Simulation summary

Calculations on the Sc/AlN (0001) contact with DFT-r2SCAN yield an energy per unit interface area of -1.39 J/m2.
With DFT-r2SCAN, we obtain for the La₂Ni₃/GaN (101̄0) contact an energy per unit interface area of -0.01 J/m2.
Calculations on the Cr/ZnSe (110) contact with DFT-r2SCAN yield an energy per unit interface area of 1.57 J/m2.
With DFT-r2SCAN, we obtain for the NbNi₃/SiGe (001) contact an energy per unit interface area of 0.27 J/m2.